Simulation summary

DFT (LDA) predicts that In substituting for Ti in Ti2GaC MAX phase (P63/mmc) (1 in 16) has a DOS within ~0.4 eV of E$_{F}$ of 0.386 states/eV per atom.
DFT-r2SCAN predicts that Hf$_{3}$RhPd$_{2}$Al$_{3}$ (P$\bar{6}$2m) has a mass per unit volume of 10 g/cc.
r²SCAN+rVV10 predicts that Rb3Ag2Cl5 (Immm) has a mean Bader charge on rubidium atoms of 0.85 e, a mean Bader charge on silver atoms of 0.58 e and a mean Bader charge on chlorine atoms of -0.74 e.
r²SCAN with spin–orbit coupling gives holes in Ga2Si2O7 (P21/c) (remark: The holes are so heavy that they may hop rather than move in bands, which the calculation assumes) a S (300 K, doping 1e+18 cm⁻³) of 810 uV/K, a S (300 K, doping 1e+19 cm⁻³) of 612 uV/K, a S (300 K, doping 1e+20 cm⁻³) of 413 uV/K and a S (300 K, doping 1e+21 cm⁻³) of 214 uV/K.
r²SCAN with HSE06 band edges predicts that fluorine incorporated on the sulfur sublattice in CdGa$_{4}$P$_{4}$S (R3m) (in the growth that favours it most) (remark: further charges may be stable) has an energy of defect formation with the Fermi level at the gap centre of 0.84 eV.
r²SCAN+rVV10 with HSE06 band edges predicts that a bilayer with PtSeS on top of MoSe$_{2}$ has a conduction band offset (PtSeS relative to MoSe$_{2}$) of -0.667 eV.
DFT-r2SCAN predicts that ordered Cd$_{0.5}$Zn$_{0.5}$S (P$\bar{4}$m2) has a largest component of the Pockels tensor of 2.99 pm/V, a max. electro-optic FOM (n³r) of 38.5 pm/V and a largest electro-optic n³r normalised to the permittivity along the field of 4.28 pm/V.
r²SCAN+rVV10 with HSE06 band edges gives fluorine incorporated on the selenium sublattice in PdGeSeS$_{2}$ (C2/m) an E$_{ZPL}$ (hole capture, initial charge 0) of 1.15 eV, a relaxation energy for hole capture in charge state 0 of 0.18 eV, an average phonon energy ⟨ħω⟩ for hole trapping at a defect of charge 0 of 27 meV, a lower bound on the electron–phonon coupling strength (Huang–Rhys S) for hole capture at defect charge 0 of 6.6, a classical hole capture barrier from the configuration coordinate diagram (initial charge 0) of 1.30 eV and a peak photon energy emitted if hole capture by the 0 charge state is radiative of 0.97 eV.
DFT-r2SCAN predicts that amorphous W62Ta27Ni11 (remark: a learned potential made the glass; some cells are partly ordered; this method failed its lab check) has a total thermal conductivity (T = 100 K) of 2.24 W m⁻¹ K⁻¹, a total thermal conductivity (T = 150 K) of 3.18 W m⁻¹ K⁻¹, a total thermal conductivity (T = 200 K) of 4.08 W m⁻¹ K⁻¹, a total thermal conductivity (T = 250 K) of 4.96 W m⁻¹ K⁻¹, a total thermal conductivity (T = 400 K) of 7.60 W m⁻¹ K⁻¹ and a total thermal conductivity (T = 500 K) of 9.37 W m⁻¹ K⁻¹.
HSE06 with spin–orbit coupling predicts that holes in Rb2Se3 (Cmc21) has a S (600 K, doping 1e+18 cm⁻³) of 728 uV/K, a S (600 K, doping 1e+19 cm⁻³) of 530 uV/K, a S (600 K, doping 1e+20 cm⁻³) of 332 uV/K and a S (600 K, doping 1e+21 cm⁻³) of 139 uV/K.
r²SCAN+rVV10 gives Cs$_{3}$TaTe$_{2}$S$_{2}$ (Fmm2) an energy above the ground-state hull of 40 meV per atom, a cohesion energy of 3.99 eV/atom, a mass per unit volume of 4.41 g/cc and a ΔH$_{f}$ (incl. SOC) of -1.254 eV/atom.
DFT-r2SCAN gives SrGa$_{2}$TiO$_{6}$ (C2/c) an electron effective mass for density of states calculations of 2.1 m_0, a 300 K effective density of conduction-band states N$_{C}$ of 7.9e+19 cm^-3, an energy offset of the second conduction band from the first of 0.15 eV, a m$_{h}$* of 6.0 m_0, a hole DOS mass m$_{dh}$ of 10 m_0 and a N$_{v}$ at 300 K of 8.4e+20 cm^-3.